1. selenium [Pm-3m]: PBE+D3(BJ) unit cell volume (1 atom) 21.78 Å³
2. Au5 Ru1 [C2/m]: N12 conventional cell volume (Z = 2) 200.3 Å³
3. Si1 Ti2 V1 [P4/mmm]: DFT (PBEsol) unit-cell volume 56.85 Å³, number of formula units Z 1, volume per atom 14.21 Å³
4. rubidium tin trichloride [R3c]: r2SCAN+rVV10 cell volume V (hexagonal axes, 30 atoms) 951.9 Å³, volume per atom 31.73 Å³
5. Ge2 Si1 [Imm2]: optB88-vdW conventional cell volume (Z = 4) 274.4 Å³
6. Al1 Ca1 Ge1 Pd1 [R3m]: PET-MAD-S 1.6 (machine-learned potential) unit cell volume (hexagonal axes, Z = 3) 249.1 Å³
7. MgLiN [P42/mmc]: PET-MAD-S 1.6 (machine-learned potential) volume of the conventional unit cell 68.94 Å³, number of atoms in the cell 6, volume per atom 11.49 Å³
8. Heusler VCo2Si: DFT (PBEsol) conventional cell volume (16 atoms) 175.9 Å³, volume per atom 10.99 Å³
9. KInS [Pnma]: DFT (r2SCAN) unit cell volume (12 atoms) 328.8 Å³
10. B3 Dy1 Mo1 [P2_1/m]: DFT (PBE) volume of the unit cell 115.3 Å³, number of atoms in the cell 10, volume per atom 11.53 Å³
11. In6 Pt7 Rh1 Sc2 [Pm]: hybrid DFT (HSE06) volume of the unit cell 280.1 Å³, number of formula units Z 1, volume per atom 17.51 Å³
12. As2 Ba1 [P6/mmm]: r2SCAN+D3(BJ) volume of the conventional unit cell 85.05 Å³, number of formula units Z 1
13. Ni1 O2 Rb2 [I4/mmm]: r2SCAN+U+rVV10 unit cell volume (Z = 2) 220.1 Å³, volume per atom 22.01 Å³
14. Cs2ZrCl6 [Fm-3m]: DFT (r2SCAN) cell volume (Z = 4) 1153 Å³
15. La2Pt4In3 [C2/m]: DFT (r2SCAN) cell volume 424.8 Å³, number of formula units Z 2, volume per atom 23.60 Å³
16. SrRhZnAl2 [I4mm]: DFT (r2SCAN) conventional cell volume 199.8 Å³, number of formula units Z 2